{"formula": "LiGaGeSe4", "sg": "#82", "xc": "HSE06", "volume of the conventional unit cell (14 atoms) [Å³]": 350.4}
{"formula": "CdCl2-type NiCl2", "xc": "rev-vdW-DF2", "unit-cell volume (hexagonal axes) [Å³]": 175.3, "number of atoms in the cell": 9, "volume per atom [Å³]": 19.48}
{"formula": "MnCo2B3", "sg": "#62", "xc": "r²SCAN", "unit cell volume [Å³]": 190.1, "number of formula units Z": 4}
{"formula": "HfScW2VMo", "sg": "#8", "xc": "PBEsol", "cell volume [Å³]": 207.3, "number of formula units Z": 2, "volume per atom [Å³]": 17.28}
{"formula": "LaMoN3", "sg": "#40", "xc": "r²SCAN", "conventional cell volume (Z = 4) [Å³]": 276.6}
{"formula": "Fe6NiPd", "sg": "#166", "xc": "r²SCAN", "unit cell volume (hexagonal axes, 24 atoms) [Å³]": 294.0}
{"formula": "CsLaS2", "sg": "#166", "xc": "HSE06", "unit cell volume (hexagonal axes) [Å³]": 392.8, "number of formula units Z": 3, "volume per atom [Å³]": 32.73}
{"formula": "ferroelectric LiNbO3", "xc": "SevenNet-0 (machine-learned potential)", "volume of the unit cell (hexagonal axes) [Å³]": 334.1, "number of formula units Z": 6}
{"formula": "KTaO3", "sg": "Cmmm", "xc": "HSE06", "volume of the unit cell (Z = 4) [Å³]": 267.8}
{"formula": "GeC", "sg": "#187", "xc": "PET-MAD-S 1.6 (machine-learned potential)", "cell volume V (2 atoms) [Å³]": 22.06}
{"formula": "bcc Pb", "xc": "PBEsol", "conventional cell volume [Å³]": 59.50, "number of atoms in the cell": 2}
{"formula": "CsLuCdTe3", "sg": "#63", "xc": "r2SCAN+rVV10", "cell volume V [Å³]": 866.4, "number of formula units Z": 4, "volume per atom [Å³]": 36.10}
{"formula": "BaSrPdAg", "sg": "#5", "xc": "vdW-DF", "unit cell volume (Z = 2) [Å³]": 260.9, "volume per atom [Å³]": 32.61}
{"formula": "Sc3Pd2Cu", "sg": "P4/mmm", "xc": "r²SCAN", "unit cell volume [Å³]": 105.4, "number of formula units Z": 1, "volume per atom [Å³]": 17.57}
{"formula": "Mn2TiSe4", "sg": "Cm", "xc": "r²SCAN", "cell volume (14 atoms) [Å³]": 295.3}
{"formula": "Mg3Fe2Ga", "sg": "#227", "xc": "r²SCAN", "volume of the unit cell [Å³]": 1662, "number of formula units Z": 16}
{"formula": "Pb3GeSe4", "sg": "#166", "xc": "r²SCAN", "unit cell volume (hexagonal axes, 24 atoms) [Å³]": 661.9}
{"formula": "ordered Mg0.5Cd0.5Se", "sg": "#8", "xc": "HSE06", "unit cell volume [Å³]": 663.2, "number of atoms in the cell": 24}
{"formula": "Lu2HfO5", "sg": "C2/c", "xc": "PBE", "cell volume [Å³]": 444.5, "number of formula units Z": 4, "volume per atom [Å³]": 13.89}
{"formula": "KYBeTe3", "sg": "Cmcm", "xc": "r2SCAN+rVV10", "volume of the unit cell (24 atoms) [Å³]": 754.8, "volume per atom [Å³]": 31.45}
{"formula": "TaRe", "sg": "#221", "xc": "r²SCAN", "cell volume V [Å³]": 32.36, "number of formula units Z": 1, "volume per atom [Å³]": 16.18}
{"formula": "Ba6Rh2Au", "sg": "P-31m", "xc": "r²SCAN", "volume of the unit cell [Å³]": 391.9, "number of formula units Z": 1}
{"formula": "PbGe", "sg": "#216", "xc": "CHGNet 0.3.0 (machine-learned potential)", "conventional cell volume (8 atoms) [Å³]": 273.0, "volume per atom [Å³]": 34.13}
{"formula": "ordered Ge0.75Sn0.25O2", "sg": "#10", "xc": "PBEsol", "unit cell volume (12 atoms) [Å³]": 121.2}